We ran PBEsol on the barium magnesium fluoride Ba$_{2}$MgF$_{6}$ (P$\bar{3}$m1) and found that its unit cell volume (9 atoms) is 126.3 Å³ and its volume per atom is 14.04 Å³. We ran SCAN on AuAlSiSe$_{4}$ (I$\bar{4}$) and found that its volume of the unit cell is 333.3 Å³, its number of atoms in the cell is 14 and its volume per atom is 23.81 Å³. When Ag$_{2}$ZrTeO$_{6}$ (R3) is calculated with r2SCAN+D3(BJ)-ATM, the unit cell volume (hexagonal axes, 30 atoms) is 413.7 Å³. We ran r2SCAN on In$_{4}$Ga$_{3}$Al$_{3}$O$_{12}$N$_{2}$ (P$\bar{6}$m2) and found that its unit cell volume is 266.9 Å³ and its number of formula units Z is 1. When Cd$_{2}$Be$_{4}$SOTe$_{4}$ (C2) is calculated with r2SCAN, the cell volume is 531.5 Å³ and the number of formula units Z is 2. We ran r2SCAN+rVV10 on the thallium thorium tin telluride Tl$_{2}$ThSnTe$_{4}$ (P2/m) and found that its unit cell volume is 285.8 Å³ and its number of formula units Z is 1. We ran PBEsol on ZrNbN2 (Pmmn) and found that its unit-cell volume (Z = 2) is 88.42 Å³ and its volume per atom is 11.05 Å³. We ran PBEsol on cubic La$_{2}$O$_{3}$ (Ia$\bar{3}$) and found that its cell volume V (Z = 16) is 1436 Å³ and its volume per atom is 17.95 Å³.